DFT results

* LaHS (space group P63/mmc): hybrid DFT (HSE06) calculated bandgap 3.1 eV
* BiK2SbS2Se2 (space group Cm): DFT (PBEsol) electron band mass 0.20 mₑ
* AlRhCl6 (space group C2): rVV10 polycrystalline shear modulus in the Voigt-Reuss-Hill approximation 13.66 GPa, VRH Young's modulus 34.81 GPa, isotropic Poisson ratio (VRH) 0.275
* TcKH2Br8 (space group P-1): hybrid DFT (HSE06) calculated minimum direct band gap 1.40 eV
* OsO4 (space group I-42m): r²SCAN+rVV10 bulk-to-shear modulus ratio 1.42, compressional wave velocity 2.34 km/s, shear-wave speed cs 1.41 km/s, average acoustic velocity 1.56 km/s, Debye temperature TD 188 K, amorphous limit of the lattice thermal conductivity 0.47 W/mK
* In4MgSc5 (space group Pmmm): DFT (r2SCAN) (remark: metallic, and in good metals electrons carry most of the heat) bulk-to-shear modulus ratio 1.70, compressional wave velocity 4.79 km/s, shear-wave speed cs 2.75 km/s, average acoustic velocity 3.05 km/s, Debye temperature TD 322 K, amorphous limit of the lattice thermal conductivity 0.72 W/mK
* Ga2CaTe4 (space group Cccm): r²SCAN+rVV10 shifted to the HSE06 gap na(589 nm) 3.84, index of refraction for b-polarized light (589 nm) 3.41, c-axis refractive index at 589 nm 3.43
* tetragonal YLiF4: r²SCANh highest Γ phonon frequency (with NAC) 591 cm-1
* ML PdSe2 supported on Pd (111): r²SCAN+rVV10 with HSE06 band edges (remark: this method failed a lab check: a barrier's change between two contacts, against spectra) Ec − EF at the interface 1.015 eV, EF − Ev at the interface 1.23 eV
* C15 YFe2 (space group Fd-3m), (110) surface, ending in half a plane of Fe over YFe: DFT (r2SCAN) μ_loc (topmost Fe atoms) 2.84 μB, μ_loc (topmost Y atoms) 0.42 μB
* Ta3S2 (010) (Aem2)/SiO2 (10-10) (P3221) junction: r²SCAN+rVV10 shortest interatomic distance across the interface 2.10 Å
* Sn2Au5Sr (space group Immm): DFT (r2SCAN) ε2^inter(0.5 eV) 68, ε2^inter(0.75 eV) 51, ε2^inter(1 eV) 29, ε2^inter(1.25 eV) 23, ε2^inter(1.5 eV) 21, ε2^inter(2 eV) 20
* P63/mmc V2AlC(0001) on P21/m MoTe2(001): r²SCAN+rVV10 interface separation energy 2.02 J m⁻², shortest interatomic distance across the interface 2.50 Å, contact potential difference 0.20 eV
* CaTi2Te5 (space group P4/mmm): DFT (r2SCAN) formation energy per atom -0.8 eV atom⁻¹
* AlGaPAs (space group Pmm2), pressure: 3 GPa: DFT-LDA average volume per atom 21 A^3/atom
* ZnGeN2 (space group I-42d): DFT (r2SCAN) refractive index n⊥ for polarisation normal to c 2.367, refractive index for light polarized along the c axis 2.378; vs measured: ZnGeN2 (Pna21): refractive index 2.34 (film, at 632.8 nm, in the basal plane, TM guided mode, assumed to be n_y), refractive index 2.46 (film, at 632.8 nm, along c, ellipsometry)